DFT results

Rb2KFeOF5 (I4mm)
functional: r²SCAN+U
energy above hull: 80 meV/atom
density: 3.69 g/cm³

C₂H₈Co₂O₈P₂ (P2₁/c, #14)
functional: r²SCAN+rVV10
energy above hull: 43 meV/atom
cohesive energy: 4.57 eV/atom
density: 2.82 g/cm³

SrAg2GeSe4 (Pmn21)
functional: r²SCAN+rVV10
energy above hull: 62 meV/atom
cohesive energy: 3.62 eV/atom
density: 5.34 g/cm³

C28H40NiO2P2 (P-1)
functional: r²SCAN+rVV10
energy above hull: 136 meV/atom
cohesive energy: 4.62 eV/atom
density: 1.33 g/cm³

CaS₂O₃·6H₂O (P-1, #2)
functional: r²SCAN+rVV10
energy above hull: 12 meV/atom
cohesive energy: 3.88 eV/atom
density: 1.98 g/cm³
experiment: density = 1.872 g/cm³ (triclinic)

CsPaPdTe₃ (P2₁/m, #11)
functional: r²SCAN+rVV10
energy above hull: 9 meV/atom
cohesive energy: 4.28 eV/atom
density: 6.70 g/cm³
formation energy with spin-orbit coupling: -1.029 eV/atom

CsF₄KMg (I4mm, #107)
functional: r2SCAN
energy above hull: 24 meV/atom
cohesive energy: 4.31 eV/atom
density: 3.77 g/cm³

O₁₀P₂Sn₅ (P-1, #2)
functional: r2SCAN
energy above hull: 0.0 meV/atom
cohesive energy: 4.88 eV/atom
density: 4.55 g/cm³
formation energy with spin-orbit coupling: -1.847 eV/atom

BrCl₂Cs₂IYb (I4mm, #107)
functional: r²SCAN+rVV10
energy above hull: 3 meV/atom
cohesive energy: 3.62 eV/atom
density: 4.46 g/cm³
formation energy with spin-orbit coupling: -2.260 eV/atom

AsO₃Rb₃ (P2₁3, #198)
functional: r2SCAN
energy above hull: 0.0 meV/atom
cohesive energy: 3.63 eV/atom
density: 4.03 g/cm³

RbSr(BH4)3 (Pna21)
functional: r2SCAN
energy above hull: 0.0 meV/atom
cohesive energy: 3.33 eV/atom
density: 1.89 g/cm³

Ag₂GeTe₃ (Cc, #9)
functional: r²SCAN+rVV10
energy above hull: 13 meV/atom
cohesive energy: 3.04 eV/atom
density: 6.09 g/cm³
formation energy with spin-orbit coupling: -0.048 eV/atom

ScSe₃Y (R3c, #161)
functional: r²SCAN+rVV10
energy above hull: 46 meV/atom
cohesive energy: 5.37 eV/atom
density: 4.72 g/cm³

AgCl₆PuRb (P-31c, #163)
functional: r²SCAN+rVV10
energy above hull: 37 meV/atom
cohesive energy: 3.59 eV/atom
density: 3.70 g/cm³
formation energy with spin-orbit coupling: -1.868 eV/atom

Cs₅I₆K (C2/m, #12)
functional: r²SCAN+rVV10
energy above hull: 41 meV/atom
cohesive energy: 2.87 eV/atom
density: 3.74 g/cm³
formation energy with spin-orbit coupling: -1.730 eV/atom

Cs₂NaO₁₂Pu₃ (R-3m, #166)
functional: r2SCAN
energy above hull: 28 meV/atom
cohesive energy: 4.95 eV/atom
density: 6.15 g/cm³
formation energy with spin-orbit coupling: -2.467 eV/atom

Bi₅O₁₂Ru₂ (C2/m, #12)
functional: r2SCAN
energy above hull: 22 meV/atom
cohesive energy: 4.29 eV/atom
density: 8.73 g/cm³
formation energy with spin-orbit coupling: -1.098 eV/atom

Cl₅Cs₃Fe (I4/mcm, #140)
functional: r²SCAN+U+rVV10
energy above hull: 13 meV/atom
density: 3.48 g/cm³

MgIn2Te4 (I-4)
functional: r²SCAN+rVV10
energy above hull: 0.0 meV/atom
cohesive energy: 3.05 eV/atom
density: 5.15 g/cm³
formation energy with spin-orbit coupling: -0.601 eV/atom
experiment: MgIn2Te4 (β-Cu2HgI4 type, I-42m): density = 5.39 g/cm³

CdFe₂I₈ (C2/m, #12)
functional: r²SCAN+U+rVV10
energy above hull: 84 meV/atom
density: 4.81 g/cm³
formation energy with spin-orbit coupling: -0.335 eV/atom

FrAuBr3 (I4/mmm)
functional: r²SCAN+rVV10
energy above hull: 0.0 meV/atom
density: 6.47 g/cm³
formation energy with spin-orbit coupling: -1.004 eV/atom

CsTl3Br6 (P21/c)
functional: r²SCAN+rVV10
energy above hull: 47 meV/atom
cohesive energy: 2.69 eV/atom
density: 5.59 g/cm³
formation energy with spin-orbit coupling: -0.978 eV/atom

LiCa2AtO6 (R-3)
functional: r2SCAN
energy above hull: 39 meV/atom
density: 5.19 g/cm³
formation energy with spin-orbit coupling: -1.738 eV/atom

Nd₂Rb₃Te₆Tm (C2/m, #12)
functional: r²SCAN+rVV10
remark: 4f levels left out
energy above hull: 3 meV/atom
density: 5.41 g/cm³

Cd2At3Br (Pmm2)
functional: r²SCAN+rVV10
energy above hull: 47 meV/atom
density: 6.37 g/cm³
formation energy with spin-orbit coupling: -0.529 eV/atom

CuO₆Sr₂W (C2/m, #12)
functional: r2SCAN
energy above hull: 27 meV/atom
density: 6.88 g/cm³
formation energy with spin-orbit coupling: -2.498 eV/atom

B₄Ni₇O₁₆U (Pnnm, #58)
functional: r²SCAN+U
energy above hull: 0.0 meV/atom
density: 5.89 g/cm³

FeGa₂SSe₃ (P1, #1)
functional: r2SCAN
energy above hull: 20 meV/atom
cohesive energy: 3.62 eV/atom
density: 4.66 g/cm³

CeCrNa₂Se₄ (P2/m, #10)
functional: r2SCAN
energy above hull: 91 meV/atom
cohesive energy: 3.92 eV/atom
density: 4.72 g/cm³

AuClRb₂ (Cmcm, #63)
functional: r²SCAN+rVV10
energy above hull: 17 meV/atom
cohesive energy: 2.95 eV/atom
density: 4.74 g/cm³
formation energy with spin-orbit coupling: -1.232 eV/atom

Ca3Ni2O7 (Cmc21)
functional: r2SCAN
energy above hull: 61 meV/atom
cohesive energy: 5.03 eV/atom
density: 4.48 g/cm³

C₁₀H₁₂N₂O₄S (P-1, #2)
functional: r²SCAN+rVV10
energy above hull: 210 meV/atom
cohesive energy: 4.78 eV/atom
density: 1.58 g/cm³